{"compound": "Be2Ru2Th", "space_group": "#70", "method": "r²SCAN", "cell volume V (Z = 8) [Å³]": 627.6}
{"compound": "NiAgRb2F6", "space_group": "#225", "method": "GGA-PBEsol", "cell volume V [Å³]": 591.7, "number of formula units Z": 4}
{"compound": "BiKOSe", "space_group": "#129", "method": "HSE", "cell volume V [Å³]": 197.8, "number of formula units Z": 2, "volume per atom [Å³]": 24.72}
{"compound": "InAu2YSe5", "space_group": "#2", "method": "r2SCAN+rVV10", "cell volume V (72 atoms) [Å³]": 1955}
{"compound": "MgCs2SiTe4", "space_group": "#121", "method": "r²SCAN", "cell volume V [Å³]": 619.4, "number of formula units Z": 2}
{"compound": "ordered Hg0.75Zn0.25S0.75Se0.25", "space_group": "#156", "method": "GGA-PBEsol", "cell volume V [Å³]": 196.6, "number of atoms in the cell": 8}
{"compound": "Ni2WZrHf2Si6", "space_group": "#8", "method": "SevenNet-0 (machine-learned potential)", "cell volume V (24 atoms) [Å³]": 381.8, "volume per atom [Å³]": 15.91}
{"compound": "rock-salt InN", "space_group": "Fm-3m", "method": "SCAN", "cell volume V (8 atoms) [Å³]": 100.3, "volume per atom [Å³]": 12.54}
{"compound": "Mg2TiO6Te", "space_group": "#148", "method": "r2SCAN+rVV10", "cell volume V (hexagonal axes, Z = 12) [Å³]": 1483, "volume per atom [Å³]": 12.36}
{"compound": "CrGdB4", "space_group": "#65", "method": "r²SCAN", "cell volume V (24 atoms) [Å³]": 240.2}
{"compound": "SrPt2PbGe", "space_group": "P4/nmm", "method": "r2SCAN+SOC", "cell volume V (10 atoms) [Å³]": 220.6}
{"compound": "ZnBa3O4", "space_group": "#62", "method": "r2SCAN+rVV10", "cell volume V [Å³]": 558.7, "number of formula units Z": 4, "volume per atom [Å³]": 17.46}